PBEsol+DMFT predicts that Sc6RuS2 in P-62m has a Sommerfeld coefficient γ of 16.812 mJ/(mol K²).
PET-MAD, harmonic, at constant volume, on a structure that the potential relaxed and DFT didn't gives Ir2Sc2B in C2/m a MLIP harmonic CV(298 K) of 107.5 J/(mol K).
r2SCAN predicts that FeCr in Cmme has an E_hull of 192 meV atom⁻¹, an E_coh of 3.88 eV/atom, an electronic DOS g(EF) of 0.67 per eV per atom, a bare electronic specific heat coefficient γ of 3.16 mJ/(mol K²) and a density of 7.85 g/cc.
r2SCAN+U gives ZnNiCoF6 in P-31c a constant-volume heat capacity (Cv, 50 K) of 27.0 J/(mol K), a constant-volume heat capacity (Cv, 100 K) of 85.5 J/(mol K), a constant-volume heat capacity (Cv, 200 K) of 162.0 J/(mol K), a constant-volume heat capacity (Cv, 298 K) of 191.7 J/(mol K), a constant-volume heat capacity (Cv, 600 K) of 215.1 J/(mol K) and a constant-volume heat capacity (Cv, 1000 K) of 221.4 J/(mol K).